Formula	Space group	Case	Theory	Remark	Result
ordered Mg$_{0.8}$Hg$_{0.2}$S	R3m	sulfur on the mercury site	DFT-HSE06	further charges may be stable	transition level ε(2+/+) measured from the VBM 0.25 eV; transition level ε(2+/+) measured down from the CBM 2.04 eV; transition level ε(+/0) measured from the VBM 0.65 eV; transition level ε(+/0) measured down from the CBM 1.64 eV; transition level ε(0/2−) measured from the VBM 1.52 eV; transition level ε(0/2−) measured down from the CBM 0.77 eV
ordered In$_{0.75}$Al$_{0.25}$As	P-43m	interstitial hydrogen	DD-RSH-CAM	-	transition level ε(+/−) measured from the VBM 1.01 eV; transition level ε(+/−) measured down from the CBM 0.14 eV
YSc2In3Se6	C2/m	N on Se's site, site 8j at 0.24 0.17 0.21	DD-RSH-CAM	-	transition level ε(0/−) measured from the VBM 0.00 eV; transition level ε(0/−) measured down from the CBM 0.76 eV
GaAl$_2$N$_3$	Cc	nitrogen vacancy, site 4a at 0.37 0.41 0.12	DD-RSH-CAM	-	transition level ε(3+/2+) measured from the VBM 1.03 eV; transition level ε(3+/2+) measured down from the CBM 4.32 eV; transition level ε(2+/+) measured from the VBM 1.26 eV; transition level ε(2+/+) measured down from the CBM 4.09 eV; transition level ε(+/0) measured from the VBM 4.24 eV; transition level ε(+/0) measured down from the CBM 1.10 eV
LaYTe3	Cmcm	interstitial La	r2SCAN+rVV10 with HSE06 band edges	further charges may be stable	transition level ε(3+/2+) measured from the VBM 0.37 eV; transition level ε(3+/2+) measured down from the CBM 0.20 eV; transition level ε(2+/+) measured from the VBM 0.48 eV; transition level ε(2+/+) measured down from the CBM 0.09 eV; transition level ε(+/0) measured from the VBM 0.55 eV; transition level ε(+/0) measured down from the CBM 0.02 eV
alpha-Al2O3	R-3c	C on O's site next to C on O's site	PBE0	C_O–C_O(+6) may not be converged; C_O–C_O(+4) may not be converged; the host may rearrange around C_O–C_O(+4); a level of C_O–C_O may be missing	transition level ε(6+/4+) measured from the VBM 1.19 eV
Tl$_3$BS$_3$	P2$_1$/m	lead-for-thallium substitution, site 4f at 0.28 0.55 0.67	DFT-HSE06	-	transition level ε(+/0) measured from the VBM 1.76 eV; transition level ε(+/0) measured down from the CBM 0.00 eV
ScAlTeO$_6$	P-31c	nitrogen-for-oxygen substitution	DD-RSH-CAM	-	transition level ε(3+/2+) measured from the VBM 1.84 eV; transition level ε(3+/2+) measured down from the CBM 5.31 eV; transition level ε(0/−) measured from the VBM 4.22 eV; transition level ε(0/−) measured down from the CBM 2.94 eV
wurtzite InN	P63mc	Ce on In's site	r2SCAN with HSE06 band edges	further charges may be stable; Its formation energy is below zero at every Fermi level, so either the crystal takes up this defect in bulk, or a competing phase that would limit it isn't listed	transition level ε(+/0) measured from the VBM 0.67 eV; transition level ε(+/0) measured down from the CBM 0.00 eV
SrSnF$_6$	Fm-3m	fluorine self-interstitial	DFT-HSE06	-	transition level ε(+/0) measured from the VBM 1.30 eV; transition level ε(+/0) measured down from the CBM 6.80 eV; transition level ε(0/−) measured from the VBM 2.70 eV; transition level ε(0/−) measured down from the CBM 5.40 eV
Hf$_2$ZrPt$_4$Sb$_4$	I-42m	tellurium-for-antimony substitution, site 4c at 0 0.5 0	r2SCAN with HSE06 band edges	further charges may be stable	transition level ε(+/0) measured from the VBM 1.44 eV; transition level ε(+/0) measured down from the CBM 0.03 eV
ordered CdTe$_{0.75}$S$_{0.25}$	Pmm2	interstitial hydrogen	r2SCAN+rVV10 with HSE06 band edges	-	transition level ε(+/−) measured from the VBM 1.11 eV; transition level ε(+/−) measured down from the CBM 0.24 eV
ferroelectric orthorhombic HfO$_2$	-	lutetium-for-hafnium substitution	PBE0	-	transition level ε(0/−) measured from the VBM 0.95 eV
Y$_4$N$_2$S$_3$	Pnnm	sulfur self-interstitial	r2SCAN with HSE06 band edges	further charges may be stable	transition level ε(0/2−) measured from the VBM 1.40 eV; transition level ε(0/2−) measured down from the CBM 0.72 eV
BaAgSF	P4/nmm	Ag on Ba's site	r2SCAN with HSE06 band edges	-	transition level ε(0/−) measured from the VBM 0.07 eV; transition level ε(0/−) measured down from the CBM 2.45 eV
Ca2PdO4	Pbam	V on Pd's site	r2SCAN with HSE06 band edges	further charges may be stable	transition level ε(+/0) measured from the VBM 1.42 eV; transition level ε(+/0) measured down from the CBM 1.02 eV
ZnTa$_2$O$_6$	Pbcn	tantalum on the zinc site	r2SCAN with HSE06 band edges	further charges may be stable	transition level ε(3+/+) measured from the VBM 4.17 eV; transition level ε(3+/+) measured down from the CBM 0.49 eV
PdGeS$_3$	C2/m	antimony-for-germanium substitution	DFT-HSE06	-	transition level ε(+/0) measured from the VBM 1.47 eV; transition level ε(+/0) measured down from the CBM 0.75 eV; transition level ε(0/−) measured from the VBM 1.77 eV; transition level ε(0/−) measured down from the CBM 0.46 eV
ZnAl$_2$O$_4$ spinel	-	aluminum on the zinc site	DD-RSH-CAM	-	transition level ε(+/0) measured from the VBM 7.84 eV; transition level ε(+/0) measured down from the CBM 0.07 eV
scheelite SrWO$_4$	I4$_1$/a	lithium-for-strontium substitution	DFT-HSE06	-	transition level ε(+/−) measured from the VBM 1.03 eV; transition level ε(+/−) measured down from the CBM 5.01 eV
Ag2HgGeTe2S2	C2	N on Te's site	r2SCAN+rVV10 with HSE06 band edges	-	transition level ε(0/−) measured from the VBM 0.07 eV; transition level ε(0/−) measured down from the CBM 0.79 eV
moskvinite KNa$_2$YSi$_6$O$_{15}$	-	sodium vacancy	r2SCAN with HSE06 band edges	further charges may be stable	transition level ε(0/−) measured from the VBM 1.88 eV; transition level ε(0/−) measured down from the CBM 4.83 eV
AgBi$_2$InS$_5$	Cmc2$_1$	sulfur vacancy, site 4a at 0 0.43 0.93	DD-RSH-CAM	-	transition level ε(2+/0) measured from the VBM 0.96 eV; transition level ε(2+/0) measured down from the CBM 1.08 eV; transition level ε(0/2−) measured from the VBM 1.60 eV; transition level ε(0/2−) measured down from the CBM 0.44 eV
DyPS4	I41/acd	As on S's site, site 32g at 0.09 0.11 0.0	DD-RSH-CAM	4f levels left out	transition level ε(3+/+) measured from the VBM 0.50 eV; transition level ε(3+/+) measured down from the CBM 3.21 eV; transition level ε(+/−) measured from the VBM 1.99 eV; transition level ε(+/−) measured down from the CBM 1.71 eV